crystal & space group & method & remark & result \\
\hline
rhombohedral LaLuAl2O6 & R32, rhombohedral & r2SCAN & - & cell volume V (hexagonal axes, Z = 3) 313.2 Å³; volume per atom 10.44 Å³ \\
monoclinic TiTa5C6 & C2/m, monoclinic & r2SCAN & - & cell volume 263.0 Å³; number of atoms in the cell 24 \\
Li8GeO6 & P63cm & LDA & - & volume of the conventional unit cell 263.9 Å³; number of formula units Z 2; volume per atom 8.798 Å³ \\
triclinic Ga2Al4P2Sb3As & P1, triclinic & MACE-MPA-0+D3(BJ) (machine-learned potential) & - & unit cell volume (12 atoms) 292.4 Å³ \\
trigonal MgCdZnO3 & P3m1, trigonal & MACE-MPA-0 (machine-learned potential) & - & volume of the unit cell 82.59 Å³; number of formula units Z 1; volume per atom 13.77 Å³ \\
rhombohedral La2ZnNiO6 & R-3, rhombohedral & r2SCAN+U & - & conventional cell volume (hexagonal axes, Z = 3) 345.3 Å³ \\
monoclinic Sn2Te5 & C2/m, monoclinic & PBEsol & - & volume of the conventional unit cell (14 atoms) 463.2 Å³; volume per atom 33.09 Å³ \\
tetragonal MnCr2CGe & I4/mcm, tetragonal & PBE & - & volume of the conventional unit cell 228.4 Å³; number of atoms in the cell 20 \\
tetragonal FeNi4Ge3 & P4/mmm, tetragonal & HSE06 & doubtful & unit cell volume 98.94 Å³; number of atoms in the cell 8; volume per atom 12.37 Å³ \\
tetragonal CoPtNi6 & P4/mmm, tetragonal & PBEsol & - & unit cell volume (Z = 1) 88.42 Å³ \\
monoclinic ZnPt17S36 & P2/m, monoclinic & HSE06+D3 & - & unit cell volume (Z = 1) 913.1 Å³ \\
HP1-silicon(IV) sulfide & P2_1/c, monoclinic & HSE06+D3 & - & cell volume V 286.5 Å³; number of formula units Z 4; volume per atom 23.88 Å³ \\
tetragonal BaGa2SiN4 & I-42m, tetragonal & r2SCAN & - & conventional cell volume 207.2 Å³; number of formula units Z 2 \\
monoclinic chromium phosphorus tetrasulfide & C2/m, monoclinic & r2SCAN+rVV10 & - & unit cell volume (Z = 2) 218.8 Å³ \\
hexagonal Fe3Al2Pb & P-6m2, hexagonal & r2SCAN+rVV10 & - & unit-cell volume (6 atoms) 97.68 Å³ \\
cubic Na4Br3I & Pm-3m, cubic & LDA & - & volume of the unit cell 208.6 Å³; number of formula units Z 1 \\
orthorhombic YPd5Ag4 & Cmmm, orthorhombic & r2SCAN & - & cell volume (20 atoms) 335.2 Å³; volume per atom 16.76 Å³ \\
YCu2ScS4 & Pm & r2SCAN & - & unit cell volume (8 atoms) 153.3 Å³; volume per atom 19.16 Å³ \\
In3GaN3Sb & Amm2 & r2SCAN+SOC & - & unit-cell volume 297.4 Å³; number of atoms in the cell 16 \\
hexagonal ZrRuSi & P-62m, hexagonal & r2SCAN & - & volume of the unit cell 142.8 Å³; number of atoms in the cell 9 \\
La6Al16Sn16Sb21 & P-3m1 & r2SCAN & - & unit-cell volume (59 atoms) 1884 Å³ \\
Ti2CN & P4/mmm & MACE-MPA-0 (machine-learned potential) & - & unit cell volume (Z = 1) 39.37 Å³ \\
orthorhombic HgZnSe2 & Pmc2_1, orthorhombic & r2SCAN & - & unit cell volume 207.7 Å³; number of formula units Z 2 \\
rhombohedral Ba2LiO2Br & R-3m, rhombohedral & PBEsol & - & unit cell volume (hexagonal axes, Z = 3) 448.8 Å³ \\